Calculated properties

crystal  space group  system  functional  remark  result  measured
tetragonal NiSn<sub>4</sub>  P4/nbm  -  DFT (PBEsol)  -  a 6.256 Å; unit-cell edge length c 5.684 Å  -
amorphous ZnSnO3  -  interstitial C, mean over sites  HSE06 hybrid DFT  this method missed its lab check; a learned potential made the glass  vertical defect level above E<sub>v</sub>, charge state -2 to -1 1.64 eV; -2 → -1 charge transition level below the conduction band bottom, atoms fixed in the relaxed structure of charge state -2 0.88 eV  -
monoclinic Ba<sub>6</sub>AuIn<sub>2</sub>N  P2<sub>1</sub>/c  -  r2SCAN meta-GGA  -  N(E<sub>F</sub>) 0.42 per eV per atom  -
orthorhombic CdGaON  Pca2<sub>1</sub>  -  r2SCAN meta-GGA  -  total-energy difference E(nonpolar reference) − E(polar) 167 meV/atom  -
monoclinic Sr<sub>3</sub>MoO<sub>6</sub>  P2<sub>1</sub>/c  -  r2SCAN meta-GGA  -  Λ at κ<sub>cum</sub>/κ<sub>L</sub> = 0.5 (r2SCAN phonon BTE, 300 K) 2.7 nm; four-phonon (4ph) share of scattering among the phonons responsible for heat transport at room temperature from the Peierls–Boltzmann equation in r2SCAN 14.0 %  -
orthorhombic Mn<sub>2</sub>IrO<sub>4</sub>  Imma  Imma-ordered, unlike-pair fraction 62%  v2-sregTM  not the ground state  total magnetic moment per atom 1.1 μB/atom  -
Ag4MgMo2Te8O24  P1  -  r²SCAN+U  -  energy above the ground-state hull 60 meV/atom; ρ 5.99 g/cm³; formation enthalpy with spin-orbit coupling -1.233 eV/atom  -
monoclinic Ba<sub>2</sub>Zn<sub>2</sub>As<sub>3</sub>  C2/m  -  r²SCAN+rVV10  -  per-axis rms displacement of Ba atoms from equilibrium at 0 K 0.039 Å; per-axis rms displacement of Zn atoms from equilibrium at 0 K 0.049 Å; per-axis rms displacement of As atoms from equilibrium at 0 K 0.043 Å  -
tetragonal Rb<sub>2</sub>MnF<sub>4</sub>  I4/mmm  -  r²SCAN+U  -  splitting between the top valence band and the next same-spin band 0.22 eV  -
orthorhombic ordered Mg<sub>0.5</sub>Zn<sub>0.5</sub>Se  Pna2<sub>1</sub>  n-type carriers  HSE06 + SOC  -  S (600 K, doping 1e+18 cm⁻³) -363 μV K⁻¹; S (600 K, doping 1e+19 cm⁻³) -177 μV K⁻¹; S (600 K, doping 1e+20 cm⁻³) -54 μV K⁻¹  -
orthorhombic HfO<sub>2</sub>  Pbcn  -  revPBE0  -  theoretical largest E<sub>g</sub> near the Fermi energy 7.156 eV; theoretical energy gap between occupied and unoccupied states 7.156 eV  HfO2 (phase not stated): band gap = 5.68 eV
rhombohedral Li(O<sub>2</sub>)<sub>4</sub>  R-3m  -  r2SCAN meta-GGA  -  mean on-site force constant Φ<sub>ii</sub> of Li 35 N/m; mean on-site force constant Φ<sub>ii</sub> of O 337 N/m  -
RaMn(PO4)2  C2/m  -  r²SCAN+U  -  Néel temperature T<sub>N</sub> 2.8 K; T<sub>MF</sub> 19 K; Weiss temperature θ<sub>W</sub> -23 K  -
Sn3S2Se4  P-3m1  -  rVV10  -  cell volume per atom 26 Å3/atom  -
double perovskite NaLa<sub>2</sub>TaO<sub>6</sub>  -  -  PET-MAD-S 1.6 (machine-learned potential)  -  cell volume per atom 14 Å3/atom  -
hexagonal Y<sub>3</sub>CoAl<sub>3</sub>Ge<sub>2</sub>  P-62m  -  r2SCAN meta-GGA  -  shear modulus 74.7 GPa; Young's modulus E 178 GPa; Poisson's ratio 0.19; ρ 5.32 g/cm³; bulk modulus 96.5 GPa; elastic anisotropy index Aᵁ 0.34  -